Computed values

Task: estimate the r2SCAN result for Cu2CdSnSTe3 (Cm) (at 2 GPa).
Answer: maximum first-shell bond length around copper 2.262 Å and volumetric strain -3.391 %

Task: estimate the r2SCAN result for NiPt5 (No. 65).
Answer: Ni a-axis RMS displacement at 298 K 0.078 Å, √⟨u_b²⟩ of Ni at 298 K 0.078 Å, u_rms of Ni along c at 298 K 0.082 Å, Pt a-axis RMS displacement at 298 K 0.070 Å, √⟨u_b²⟩ of Pt at 298 K 0.069 Å and u_rms of Pt along c at 298 K 0.069 Å